First-principles data

| crystal | symmetry | method | remark | result |
|---|---|---|---|---|
| Gd2W2O7 | I4_1/a | r2SCAN+U | - | net magnetic moment 18.00 μB/formula unit |
| MnPt2AsF3 | P-1 | r2SCAN+rVV10 | the magnetic order is undecided | net magnetic moment 4.10 μB/formula unit |
| Bi2CdFeO6 | R3 | r2SCAN | - | magnetic moment per formula unit 0.00 μB |
| Sc3NbCo4 | P4/mmm | r2SCAN | another spin order may be lower | total magnetic moment 2.41 μB per formula unit |